Simulation summary

Al3PAs2 [Imm2] by RPBE => cell volume V (Z = 2) 279.5 Å³, volume per atom 23.29 Å³